Calculated properties

Compound; Space group; Case; Theory; Result
scandium indium sulfide (Sc2In2S); R-3m; ε_[11-20] = -1%, uniaxial; PBEsol; "density of states within about 0.2 eV of the Fermi energy 0.641 states/eV per atom; energy relative to the unstrained structure 0.584 meV per atom; tension-positive uniaxial stress -0.794 GPa"
Hf-Ag-Ni-Al compound Hf2AgNi3Al2; P-4m2; -; r2SCAN-L; density of states within about 0.2 eV of the Fermi energy 0.623 states/eV per atom
Mn-Ga compound Mn5Ga6; Immm; (001) face, 11.8 Å thick; r2SCAN+rVV10; "density of states within about 0.2 eV of the Fermi energy 0.506 states/eV per atom; spin polarization near the Fermi level -31.65 %; largest local spin magnetic moment μ_spin 3.993 μB"
Na-Ca-Zn compound NaCa3Zn2; P4mm; -; OFR2; density of states within about 0.2 eV of the Fermi energy 0.685 states/eV per atom
Nb-Ta-Mo compound NbTa2Mo6; P-31m; -; MS1; density of states within about 0.2 eV of the Fermi energy 0.471 states/eV per atom
Ta-Co compound Ta2Co; I4/mcm; -; PBEsol; "density of states within about 0.2 eV of the Fermi energy 0.830 states/eV per atom; G_VRH 84.80 GPa; Hill Young's modulus EH 227.6 GPa; single-crystal elastic constant C11 369.9 GPa; single-crystal elastic constant C12 194.6 GPa; single-crystal elastic constant C13 158.7 GPa"
Ru-Pt-Ni-Al compound Ru2PtNiAl4; P4/mmm; -; r2SCAN+rVV10; density of states within about 0.2 eV of the Fermi energy 0.253 states/eV per atom
La-Pt-Pd compound La2PtPd; R-3m; -; HSE06; "density of states within about 0.2 eV of the Fermi energy 0.491 states/eV per atom; mean Fermi speed 5.738 10⁵ m/s"